Compound & Space group & Theory & Result \\
\hline
BaSrZnTe$_3$ & Pnma, No. 62 & r²SCAN+rVV10 & number of 5p electrons per barium atom in filled states 6.0; barium 5p band centre (filled states only, valence band top at zero) -12.87 eV; number of 3d electrons per zinc atom in filled states 10; zinc 3d band centre (filled states only, valence band top at zero) -6.78 eV; number of 5s electrons per tellurium atom in filled states 1.9; tellurium 5s band centre (filled states only, valence band top at zero) -10.19 eV \\
Sn$_3$SbTe$_4$ & I4/mmm, No. 139 & r²SCAN+rVV10 & number of 5s electrons per tin atom in filled states 1.9; normalized first moment of the occupied Sn 5s projected density of states about E$_F$ -6.85 eV; number of 5p electrons per tin atom in filled states 2.0; number of 5s electrons per antimony atom in filled states 1.9; normalized first moment of the occupied Sb 5s projected density of states about E$_F$ -9.24 eV; number of 5p electrons per antimony atom in filled states 3.0 \\
AgAu$_5$Ga$_2$ & Immm, No. 71 & DFT-r2SCAN & number of 4p electrons per gallium atom in filled states 2.4; normalized first moment of the occupied Ga 4p projected density of states about E$_F$ -4.29 eV \\
LaNiSi$_3$ & Cmmm, No. 65 & DFT-r2SCAN & number of 5d electrons per lanthanum atom in filled states 2.5; normalized first moment of the occupied La 5d projected density of states about E$_F$ -2.81 eV; number of 4f electrons per lanthanum atom in filled states 0.2; normalized first moment of the occupied La 4f projected density of states about E$_F$ -2.06 eV; number of 3d electrons per nickel atom in filled states 8.9; normalized first moment of the occupied Ni 3d projected density of states about E$_F$ -2.41 eV \\